## tetragonal RuGa₂ (No. 123)
DFT-r2SCAN results
volume of the conventional unit cell: 48.74 Å³
number of atoms in the cell: 3
volume per atom: 16.25 Å³

## orthorhombic ScAlPAs (No. 25)
DFT-PBE results
unit cell volume (4 atoms): 99.28 Å³
volume per atom: 24.82 Å³

## hexagonal K₂CO₃ (No. 194)
DFT-PBE results
volume of the unit cell: 207.0 Å³
number of formula units Z: 2
volume per atom: 17.25 Å³

## rhombohedral Ta₃Mo₄ (No. 160)
PET-OMat-S (machine-learned potential) results
cell volume V (hexagonal axes): 351.1 Å³
number of formula units Z: 3

## NbMoN2 (P-6m2)
DFT-PBEsol results
unit-cell volume (8 atoms): 82.25 Å³
volume per atom: 10.28 Å³

## tetragonal KRbMg₂Bi₂ (No. 99)
PBEsol0 results
conventional cell volume: 202.8 Å³
number of formula units Z: 1

## monoclinic Mn₃Fe₃Co₂Ni₄ (No. 10)
DFT-PBEsol results
cell volume V (Z = 1): 135.7 Å³

## orthorhombic Ti₂Ru (No. 69)
DFT-PBEsol results
cell volume V: 177.1 Å³
number of formula units Z: 4
volume per atom: 14.76 Å³

## tetragonal CdSnSe₂ (No. 99)
rVV10 results
cell volume (Z = 1): 114.7 Å³

## monoclinic Fe₂Pd₈Sb (No. 12)
DFT-PBEsol results
cell volume (Z = 2): 321.9 Å³
volume per atom: 14.63 Å³

## trigonal CaMg₂Bi₂ (No. 164)
DFT-r2SCAN results
unit cell volume (5 atoms): 150.1 Å³

## tetragonal Pd₅ZnAl₂ (No. 139)
DFT-r2SCAN results
cell volume V (Z = 2): 229.4 Å³

## cubic Ta (No. 229)
DFT (LDA) results
conventional cell volume (2 atoms): 34.38 Å³

## Rh2Si (Pnma)
DFT-HSE06 results
cell volume (12 atoms): 155.0 Å³

## GaAlSb2 (P-4m2)
DFT-PBE results
cell volume V: 120.5 Å³
number of formula units Z: 1

## orthorhombic MoFe (No. 67)
DFT-PBEsol results
unit cell volume (8 atoms): 106.2 Å³
volume per atom: 13.27 Å³

## tetragonal Ta₂NiPd₆ (No. 136)
DFT-r2SCAN results
unit-cell volume: 265.9 Å³
number of atoms in the cell: 18
volume per atom: 14.77 Å³

## tetragonal MnCoPd₆ (No. 123)
DFT-r2SCAN results
cell volume V (8 atoms): 116.5 Å³
volume per atom: 14.57 Å³

## PbCl2 (Fm-3m)
DFT-PBE results
unit cell volume: 351.4 Å³
number of atoms in the cell: 12

## orthorhombic Sc₂ZnN (No. 63)
DFT-r2SCAN results
cell volume (Z = 4): 240.8 Å³

## rhombohedral RhCu₆ (No. 166)
DFT-r2SCAN results
cell volume V (hexagonal axes, 21 atoms): 250.5 Å³

## MgSnN2 (Pbam)
DFT-HSE06 results
unit-cell volume (16 atoms): 225.9 Å³
volume per atom: 14.12 Å³

## orthorhombic NiMnSbO₆ (No. 65)
DFT-r2SCAN results
unit cell volume (Z = 4): 362.9 Å³

## monoclinic HgCrF₅ (No. 15)
r2SCAN+U results
unit cell volume (Z = 4): 393.4 Å³

## hexagonal CuAg (No. 187)
DFT-r2SCAN results
unit cell volume: 29.24 Å³
number of atoms in the cell: 2

## LiYF4 (I41/a)
DFT-PBEsol results
cell volume V (24 atoms): 284.4 Å³

## tetragonal Ba₂SrCa₇Zn₂ (No. 107)
PET-OMat-S (machine-learned potential) results
cell volume: 967.4 Å³
number of formula units Z: 2

## rhombohedral MgCN₂ (No. 166)
BLYP results
unit-cell volume (hexagonal axes, 12 atoms): 136.7 Å³

## Sr2MgSn3 (Cm)
DFT-PBEsol results
volume of the unit cell (12 atoms): 353.3 Å³

## orthorhombic ZrIr (No. 63)
DFT-r2SCAN results
unit cell volume: 292.8 Å³
number of formula units Z: 8

## RhPtAl2 (P4/mmm)
DFT-PBE results
unit cell volume (4 atoms): 56.92 Å³

## β-Na₂S₂
PBE0 results
unit cell volume: 178.3 Å³
number of formula units Z: 2